At the r2SCAN with HSE06 band edges level, Li at the Zn position ($\mathrm{Li_{Zn}}$) in ZnDy$_2$S$_4$ (Pnma, orthorhombic) (at the chemical potential limit most favorable to the defect) (remark: further charges may be stable) shows a formation energy with Fermi level in mid gap of -0.03 eV.